DFT results

Formula  Space group  Theory  Result
LiNbO3-type FeScO3  R3c  r2SCAN+U  unit-cell volume (hexagonal axes) 326.7 Å³; number of formula units Z 6; volume per atom 10.89 Å³
Cd3BeTe4  No. 215  DFT-r2SCAN  unit-cell volume (8 atoms) 253.5 Å³; volume per atom 31.69 Å³
NiRh2Hf  No. 123  DFT-r2SCAN  volume of the conventional unit cell (4 atoms) 57.11 Å³
Ag3Mg2Sr  No. 191  r2SCAN+SOC  unit-cell volume 136.5 Å³; number of atoms in the cell 6; volume per atom 22.76 Å³
MoUCsO6  No. 74  r2SCAN+U  cell volume 619.2 Å³; number of atoms in the cell 36
In7P2As4Sb  No. 160  PET-OMAD-S (machine-learned potential)  cell volume V (hexagonal axes) 1186 Å³; number of atoms in the cell 42
InGa2AlP4  Pm  GFN1-xTB (tight binding)  volume of the conventional unit cell (8 atoms) 183.2 Å³
BiCdO2I  P4mm  r2SCAN+D4  cell volume V (5 atoms) 114.4 Å³
ZnMgS2  No. 166  SevenNet-0 (machine-learned potential)  volume of the conventional unit cell (hexagonal axes, 12 atoms) 285.1 Å³
HfMoS4  No. 65  DFT-r2SCAN  cell volume V (Z = 2) 247.6 Å³
Pt7Co  No. 225  DFT-r2SCAN  unit-cell volume 479.0 Å³; number of atoms in the cell 32
SrYCuSe3  P21/m  DFT-HSE06  cell volume (Z = 2) 305.6 Å³
Zr2GaSb3  P-4m2  DFT-r2SCAN  volume of the unit cell (Z = 1) 135.5 Å³
AuPdSn4  I-4m2  DFT-PBEsol  volume of the unit cell (12 atoms) 271.6 Å³; volume per atom 22.63 Å³
ReWB4  No. 187  DFT-PBE  unit cell volume 56.28 Å³; number of formula units Z 1; volume per atom 9.380 Å³
thiogallate-type Al2CdS4  -  DFT-HSE06  unit cell volume (14 atoms) 322.8 Å³
Ni3Fe2TiP6O24  No. 146  r2SCAN+U  unit cell volume (hexagonal axes, 108 atoms) 1273 Å³; volume per atom 11.79 Å³
SnHgAg2STe3  No. 9  N12  unit cell volume 992.2 Å³; number of atoms in the cell 32
Ti3Ir4  I4/mmm  DFT-PBEsol  unit cell volume 205.8 Å³; number of formula units Z 2
CdZnS2  P3m1  PET-OMAD-S (machine-learned potential)  unit cell volume 175.2 Å³; number of formula units Z 2; volume per atom 21.90 Å³
MgSnO2  P4mm  PBE+D3(BJ)  cell volume V (Z = 1) 68.39 Å³
AlIrFeHf  No. 216  DFT-r2SCAN  cell volume V 231.3 Å³; number of atoms in the cell 16
Sn5V3Er2  No. 36  DFT-PBE  cell volume (Z = 4) 901.2 Å³
Al2Ga2SbAs3  No. 42  DFT-PBEsol  volume of the conventional unit cell 775.8 Å³; number of atoms in the cell 32
CsRbS  Pnma  r2SCAN+rVV10  volume of the unit cell 436.0 Å³; number of formula units Z 4
Tl2SBr2Cl4  No. 139  DFT-HSE06  unit cell volume 519.7 Å³; number of formula units Z 2
GaCaSb2  No. 26  DFT-r2SCAN  unit cell volume 2114 Å³; number of atoms in the cell 72; volume per atom 29.36 Å³
InLiO2  No. 194  DFT-r2SCAN  cell volume (Z = 2) 108.2 Å³
Li4ZnN2  C2/m  DFT-PBEsol  unit cell volume 142.6 Å³; number of atoms in the cell 14
Cs2CaCd2S4  C2/m  DFT-PBEsol  unit cell volume (18 atoms) 503.7 Å³
Li2Sn3Br8  C2/m  HSEsol  volume of the conventional unit cell (26 atoms) 820.0 Å³
Ga2Te5  C2/m  r2SCAN+D3(BJ)  volume of the unit cell (Z = 2) 448.8 Å³